VMgCaF<sub>6</sub> [P-31c, #163] by r²SCAN+U => principal EFG component V<sub>zz</sub> at the F site -4.43 ×10²¹ V/m², EFG asymmetry (F) 0.45
In<sub>2</sub>Ag<sub>3</sub>Ca [P6/mmm, #191] by DFT-r2SCAN => net magnetization 0.00 Bohr magnetons per atom
Cr<sub>2</sub>CuO<sub>4</sub> [I4<sub>1</sub>/amd, #141] by r²SCAN+U => one-dimensional r.m.s. amplitude of vibration of copper atoms at 298 K 0.103 angstrom, one-dimensional r.m.s. amplitude of vibration of chromium atoms at 298 K 0.058 angstrom, one-dimensional r.m.s. amplitude of vibration of oxygen atoms at 298 K 0.067 angstrom
CsBrF<sub>6</sub> [R-3, #148] by DFT-r2SCAN => electron Fröhlich coupling constant 13.0, Frohlich coupling strength for holes 15.6, mean polar LO phonon energy 31 meV
MnP-type WP by DFT-r2SCAN => K<sub>0</sub> 230 GPa
Mo0.85Mn0.15Te2 [P63/mmc], random alloy by r²SCAN+rVV10 => V/N 25.9 Å3/atom
RhCa<sub>2</sub>Ge<sub>2</sub> [C2/m, #12] by DFT-r2SCAN => product of resistivity and electron mean free path along the least favourable axis 63.0 ×10⁻¹⁶ Ω m²
CaAl2Te4 [I422], +2% biaxial strain in the (110) plane by MS2 => theoretical direct gap E<sub>g</sub>,dir 1.809 eV
Hg<sub>5</sub>CsCl<sub>11</sub> [C2/m, #12] by DFT-HSE06 => ε<sub>inf</sub> 3.33, n 1.82, optical anisotropy Δn 0.169, reflectivity below the band gap 0.085, α<sub>e</sub> 49.1 Å³ per formula unit
Hf<sub>2</sub>Cu contact to Ge(110) by r²SCAN with HSE06 band edges (remark: this method failed its lab check) => barrier height Φ<sub>Bn</sub> 0.39 eV, barrier height Φ<sub>Bp</sub> 0.26 eV
IrNiCa<sub>2</sub>N<sub>2</sub> [Pmmm, #47] by DFT-r2SCAN => product of resistivity and electron mean free path along the least favourable axis 281 ×10⁻¹⁶ Ω m²
ZnLaAg2 [R-3m] by DFT (LDA) => V/N 21.0 Å3/atom